Computed values

ScGaO3 (R3c) / GGA-PBE / volume of the unit cell (hexagonal axes): 328.3 Å³ / number of atoms in the cell: 30